DFT results

In2NiPdTi2Zn2 (space group P-4m2), lattice parameters set to Zr2PdNiZn2In2 values
functional: MACE-MPA-0 (machine-learned potential)
lowest optical phonon at the zone centre (negative if imaginary): -34.28 cm⁻¹

Be3HgTe4 (space group P-43m), (110) in-plane biaxial strain of +3%, no out-of-plane cell relaxation
functional: PBEsol
lowest optical phonon at the zone centre (negative if imaginary): 51.66 cm⁻¹

Sc4MoIr3 (space group I4/mmm)
functional: PBEsol
lowest optical phonon at the zone centre (negative if imaginary): 103.3 cm⁻¹

Cu4P2Sr (space group R-3m)
functional: r2SCAN
lowest optical phonon at the zone centre (negative if imaginary): 67.66 cm⁻¹

TaS2 (space group R-3m), -1.6% biaxial strain in the (0001) plane
functional: rVV10
lowest optical phonon at the zone centre (negative if imaginary): 212.8 cm⁻¹

MoNbSe3Te (space group P3m1), under biaxial strain of -3% in the (0001) plane
functional: rev-vdW-DF2
lowest optical phonon at the zone centre (negative if imaginary): 22.56 cm⁻¹

Co2NiPt (space group I4/mmm)
functional: HSE06
lowest optical phonon at the zone centre (negative if imaginary): 127.7 cm⁻¹

L10 NiPt (space group P4/mmm)
functional: AM05
lowest optical phonon at the zone centre (negative if imaginary): 192.8 cm⁻¹

BrCd3I2P (space group Pm), uniaxial [010] strain of -0.75%
functional: r2SCAN
lowest optical phonon at the zone centre (negative if imaginary): 23.79 cm⁻¹
mean electronic relative permittivity: 4.828
long-wavelength refractive index (mean over directions): 2.197

I3Li2Tl (space group P-4m2), under 2 GPa pressure
functional: PBEsol
lowest optical phonon at the zone centre (negative if imaginary): 19.90 cm⁻¹
mean electronic relative permittivity: 4.787
long-wavelength refractive index (mean over directions): 2.188
birefringence (extraordinary less ordinary index): -0.102

WCrSi2C4 (space group P3m1), on the lattice of WMoSi2C4
functional: SevenNet-0 (machine-learned potential)
lowest optical phonon at the zone centre (negative if imaginary): 67.73 cm⁻¹

PdRuSi (space group P4/nmm)
functional: PBEsol
lowest optical phonon at the zone centre (negative if imaginary): 58.12 cm⁻¹
reflectance at 589 nm: 43.25 %
refractive index at 589 nm: 2.904
extinction coefficient at 589 nm: 2.287
refractive index at 193 nm: 1.494
extinction coefficient at 193 nm: 1.847